First-principles data

According to r²SCAN, the Mg-Ga-Al compound Mg8Ga2Al (Immm) has a ρλ product along the least favorable axis of 15.6 ×10⁻¹⁶ Ω m².

At the r²SCAN+rVV10 level, La3PTe2 (P-3m1) shows a compression modulus of 66 GPa.